Calculations on ScMn2Ga5 [I4/mmm, No. 139] with r2SCAN yield a total magnetic moment per formula unit of 0.00 μ_B.
Calculations on Pd2CdPb [Fm-3m] with r2SCAN yield a net magnetic moment of 0.00 μB/formula unit.
Calculations on CaSnO3 [R-3] with r2SCAN yield a total magnetic moment of 0.00 μB/formula unit.
With r2SCAN, we obtain for YMn3O6 [C2/m, No. 12] a net magnetic moment of 0.00 μB per formula unit.
With PBEsol, we obtain for Cu2CoSiSe4 [Fmm2, No. 42] a total magnetic moment of 0.00 μB per formula unit.
With r2SCAN, we obtain for GdMg4Pd4Ag [P4/m, No. 83] a net moment of 0.00 μB/formula unit.
With r2SCAN, we obtain for ZrGa2Al [I4/mmm] a total magnetic moment of 0.00 μB/formula unit.
Calculations on Ti2PtZn2 [I4/mmm, No. 139] with r2SCAN yield a magnetic moment of 0.00 μB/formula unit.
Calculations on ZrSiI [P4/nmm, No. 129] with r²SCAN+rVV10 yield a total magnetic moment per formula unit of 0.00 μB.
Calculations on Sr20Au7SbO32 [I-42m] with r²SCANh (remark: the magnetic order is undecided) yield a magnetic moment per formula unit of 2.00 μB.
Calculations on A15 Nb3Ga with r2SCAN yield a magnetic moment of 0.00 μB/formula unit.
Calculations on Zr12Co15Al32 [P4/mmm, No. 123] with r2SCAN yield a total magnetic moment per formula unit of 8.82 μ_B.
With PBEsol, we obtain for AgCoPd2As2 [P-4m2, No. 115] (remark: another spin order may be lower) a total spin moment of 0.99 μB/formula unit.
With r²SCAN+rVV10, we obtain for Au2SnO4 [C2, No. 5] a magnetic moment of 0.00 μB/formula unit.
With r2SCAN, we obtain for TaCoGe [Pnma, No. 62] a net magnetic moment of 0.00 μB per formula unit.
With r²SCAN+rVV10, we obtain for K2MnHf2Te6 [C2/m, No. 12] a net magnetic moment of 0.00 μB/formula unit.
Calculations on Rb2AuTaSe4 [Fddd] with PBE yield a total magnetic moment per formula unit of 0.00 μ_B.
Calculations on Ga2Te5 [Pnnm] with r²SCAN+rVV10 yield a net magnetic moment of 0.00 μB per formula unit.
Calculations on Na2SiTe4 [P21/c, No. 14] with HSEsol yield a magnetic moment per formula unit of 0.00 μB.
Calculations on CaSiB2O6 [P1, No. 1] with PBE yield a total spin moment per formula unit of 0.00 μB.
Calculations on GaSiO2(BO3) [P1, No. 1] with r2SCAN yield a magnetic moment per formula unit of 0.00 μB.
With r²SCAN+rVV10, we obtain for L10 FeCo [P4/mmm, No. 123] a total spin moment per formula unit of 4.80 μB.
With r²SCAN+rVV10, we obtain for Rb3PuBr7 [Cm, No. 8] a total spin moment of 0.00 μB per formula unit.
Calculations on Sr16BiCo7Nb8O48 [P-1, No. 2] with r²SCAN+U yield a net magnetic moment of 2.00 μB per formula unit.
Calculations on Sr2As [I4/mmm, No. 139] with r²SCAN+rVV10 yield a net magnetic moment of 0.00 μB/formula unit.
With r²SCAN+U, we obtain for MnV3(PO4)6 [P1, No. 1] a magnetic moment of 4.00 μB per formula unit.
Calculations on Ni4Co8Pd3Pt [P3m1] with r2SCAN (remark: another spin order may be lower) yield a net moment per formula unit of 18.68 μB.
With rev-vdW-DF2, we obtain for AgGaCl4 [P-1] a net magnetic moment of 0.00 μB/formula unit.
With r2SCAN, we obtain for Ta4VC5 [I4/m, No. 87] a total magnetic moment per formula unit of 0.00 μB.
Calculations on Li2PO3F [Pnma, No. 62] with HSE06 yield a magnetic moment per formula unit of 0.00 μB.
With PBEsol, we obtain for SrMnIn2 [P4/nmm, No. 129] a total spin moment per formula unit of 0.00 μB.
Calculations on Ba2Mn2Sb2O [P63/mmc, No. 194] with PBEsol (remark: not the ground state) yield a net moment of 9.58 μB/formula unit.